First-principles data

PET-OMAD-S (machine-learned potential) predicts that CsCl-type LuHg (space group #221) has a B$_{0}$ of 75 GPa.
r²SCAN gives ScTaB$_{4}$ (space group #47) a B$_{0}$ of 259 GPa.
PET-OMAD-S (machine-learned potential) predicts that Ga$_{3}$AlP$_{4}$ (space group #115) has a B$_{0}$ of 79 GPa.
r2SCAN+rVV10 predicts that RbCuBr$_{3}$ (space group #140) has a B$_{0}$ of 22 GPa.
r²SCAN gives Re$_{2}$Al (space group #139) a B$_{0}$ of 275 GPa.
GGA-PBEsol predicts that Zn$_{2}$SeTe (space group #115) (-3.6% biaxial strain in the (001) plane) has a B$_{0}$ of 66 GPa.
r2SCAN+rVV10 gives Ag2UCl6 (silver uranium chloride) (space group P-3) a B$_{0}$ of 52 GPa.
r²SCAN predicts that FeNiAl$_{2}$Si (space group #156) has a B$_{0}$ of 151 GPa.